r2SCAN meta-GGA gives Ca<sub>3</sub>Ga<sub>8</sub>Al<sub>3</sub> (space group #71) an energy above hull of 47 meV/atom, a cohesive energy of 3.22 eV/atom, a states at Fermi level of 0.31 per eV per atom, an unenhanced Sommerfeld coefficient of 10.2 mJ/(mol K²) and a density of 4.66 g/cm³.
r2SCAN meta-GGA predicts that ScHf<sub>2</sub>Zn<sub>9</sub> (space group #166) has an energy above hull of 3 meV/atom, a cohesive energy of 2.78 eV/atom, a states at Fermi level of 0.47 per eV per atom, an unenhanced Sommerfeld coefficient of 13.4 mJ/(mol K²), a density of 8.67 g/cm³ and a formation energy with spin-orbit coupling of -0.280 eV/atom.
r2SCAN meta-GGA predicts that Cu<sub>14</sub>ZnGa (space group #38) has an energy above hull of 20 meV/atom, a cohesive energy of 3.70 eV/atom, a states at Fermi level of 0.31 per eV per atom, an unenhanced Sommerfeld coefficient of 11.7 mJ/(mol K²) and a density of 9.05 g/cm³.
r2SCAN meta-GGA predicts that Zr<sub>3</sub>TiIn (space group #63) has an energy above hull of 73 meV/atom, a cohesive energy of 5.00 eV/atom, a states at Fermi level of 0.95 per eV per atom, an unenhanced Sommerfeld coefficient of 11.20 mJ/(mol K²) and a density of 6.69 g/cm³.
r2SCAN meta-GGA gives La<sub>5</sub>RhAg<sub>2</sub> (space group #62) an energy above hull of 0.0 meV/atom, a cohesive energy of 4.23 eV/atom, a states at Fermi level of 1.06 per eV per atom, an unenhanced Sommerfeld coefficient of 19.92 mJ/(mol K²) and a density of 7.04 g/cm³.
r²SCAN+rVV10 predicts that In3TeSe3 (space group R-3) has an energy above hull of 109 meV/atom, a cohesive energy of 3.15 eV/atom, a states at Fermi level of 0.20 per eV per atom, an unenhanced Sommerfeld coefficient of 3.29 mJ/(mol K²), a density of 5.69 g/cm³ and a formation energy with spin-orbit coupling of -0.498 eV/atom.
r2SCAN meta-GGA gives Rh3IrPt4 (space group C2/m) an energy above hull of 57 meV/atom, a cohesive energy of 5.75 eV/atom, a states at Fermi level of 1.51 per eV per atom, an unenhanced Sommerfeld coefficient of 28.48 mJ/(mol K²), a density of 18.26 g/cm³ and a formation energy with spin-orbit coupling of 0.010 eV/atom.
r2SCAN meta-GGA predicts that Zr3As2 (space group Pnma) has an energy above hull of 0.0 meV/atom, a cohesive energy of 5.76 eV/atom, a states at Fermi level of 0.52 per eV per atom, an unenhanced Sommerfeld coefficient of 6.10 mJ/(mol K²) and a density of 6.96 g/cm³.